* ScAl₃Se₆ [P622]: a learned potential, Reuss's bound at 300 K, on a structure that the potential relaxed and DFT didn't bulk modulus in the Reuss approximation at 300 K computed with a machine-learned force field 14.5 GPa